First-principles data

compound & symmetry & theory & result \\
\hline
Y$_2$RhSi$_2$ & No. 127 & PET-MAD-S 1.6 (machine-learned potential) & unit cell volume (10 atoms) 190.1 Å³; volume per atom 19.01 Å³ \\
Rb2KPdO2 & Pnnm & r²SCAN+rVV10 & unit-cell volume 279.5 Å³; number of atoms in the cell 12 \\
BaScCuTe3 & P21/m & PET-OMat-S (machine-learned potential) & volume of the conventional unit cell (12 atoms) 373.7 Å³ \\
Ag$_2$NiCu & No. 123 & DFT-r2SCAN & cell volume V 56.15 Å³; number of atoms in the cell 4 \\
PdGaO2 & R-3m & DFT-r2SCAN & unit cell volume (hexagonal axes, Z = 3) 135.4 Å³ \\
BaMgC$_2$O$_6$ & No. 148 & DFT-r2SCAN & volume of the conventional unit cell (hexagonal axes) 365.4 Å³; number of formula units Z 3 \\
Cu2Sn2Te3 & P21/c & DFT-PBEsol & unit cell volume 341.6 Å³; number of formula units Z 2 \\
LaScAg$_2$F$_8$ & No. 139 & BLYP & conventional cell volume 362.3 Å³; number of formula units Z 2 \\
Sc$_2$Ir$_3$PdSi$_4$ & No. 115 & SevenNet-0 (machine-learned potential) & unit-cell volume (Z = 1) 161.8 Å³ \\
Au$_4$Ag$_2$Sn$_3$ & No. 12 & TM & volume of the conventional unit cell 349.7 Å³; number of formula units Z 2; volume per atom 19.43 Å³ \\
Mg$_5$ZnS$_6$ & No. 123 & DFT-r2SCAN & cell volume 208.6 Å³; number of formula units Z 1 \\
TiV$_2$Si & No. 216 & DFT-r2SCAN & volume of the conventional unit cell 222.6 Å³; number of formula units Z 4 \\
Sr$_2$TiZrO$_6$ & No. 123 & DFT-PBEsol & unit cell volume 129.3 Å³; number of formula units Z 1 \\
C6H14N2 & P21/c & r²SCAN+D3(BJ)-ATM & unit-cell volume (44 atoms) 336.5 Å³; volume per atom 7.647 Å³ \\
TiGe3N5 & Pnma & r²SCAN+rVV10 & unit cell volume 1041 Å³; number of atoms in the cell 72 \\
Mg2CuAl & P63/mmc & DFT-PBEsol & unit cell volume (8 atoms) 138.1 Å³; volume per atom 17.27 Å³ \\
Rb2Pd(IO3)6 & R-3 & DFT-r2SCAN & cell volume (hexagonal axes) 1298 Å³; number of formula units Z 3 \\
CsBi$_2$ & No. 227 & DFT (LDA) & cell volume (Z = 8) 879.8 Å³; volume per atom 36.66 Å³ \\
Sn$_2$PbSi & No. 12 & MACE-MPA-0 (machine-learned potential) & volume of the conventional unit cell (16 atoms) 520.2 Å³ \\
LaNbC$_2$ & No. 123 & MACE-MPA-0 (machine-learned potential) & cell volume V 59.58 Å³; number of formula units Z 1; volume per atom 14.90 Å³ \\
Hg$_4$GaVO$_8$ & No. 22 & PET-OMAD-S+D3(BJ) (machine-learned potential) & unit-cell volume 791.6 Å³; number of formula units Z 4; volume per atom 14.14 Å³ \\
Sr$_2$BiGaO$_6$ & No. 87 & DFT-r2SCAN & cell volume V 260.0 Å³; number of formula units Z 2 \\
NiCu$_5$Al$_2$ & No. 166 & DFT-PBEsol & cell volume (hexagonal axes) 285.6 Å³; number of formula units Z 3; volume per atom 11.90 Å³ \\
Pt9CdIn2 & P-3m1 & HSEsol+SOC & volume of the unit cell 187.4 Å³; number of formula units Z 1 \\